tetragonal RbCu4TeS2 (P4/mmm, #123) | phonons alone in r2SCAN, at 300 K | mean free path of conduction electrons at room temperature with the r2SCAN meta-GGA 9.5 nm
cubic CuSe (copper(II) selenide) (F-43m, #216) | phonons alone in r2SCAN, at 300 K | mean free path of conduction electrons at room temperature with the r2SCAN meta-GGA 5.2 nm
TiNi2ZnAl4 (I4/mmm) | phonons alone in r2SCAN, at 300 K | mean free path of conduction electrons at room temperature with the r2SCAN meta-GGA 8.9 nm
orthorhombic Sc4CS3 (Cmmm, #65) | phonons alone in r2SCAN, at 300 K | mean free path of conduction electrons at room temperature with the r2SCAN meta-GGA 8.1 nm
θ-copper dialuminide | phonons alone in r2SCAN, at 300 K | mean free path of conduction electrons at room temperature with the r2SCAN meta-GGA 15.6 nm
rhombohedral LuScS2 (R-3m, #166) | phonons alone in r2SCAN, at 300 K | mean free path of conduction electrons at room temperature with the r2SCAN meta-GGA 2.8 nm
Li2PtH2 (I4/mmm) | phonons alone in r2SCAN, at 300 K | mean free path of conduction electrons at room temperature with the r2SCAN meta-GGA 55.5 nm